Calculated properties

BiCl5 [P63/mmc]
functional: LDA
volume: 28.7 Å³ per atom

CdMg2S4Zn [P3m1, No. 156], P3m1 order with 40% unlike pairs
functional: r2SCAN
energy relative to the P3m1 order with 20% unlike pairs: 0.603 meV/atom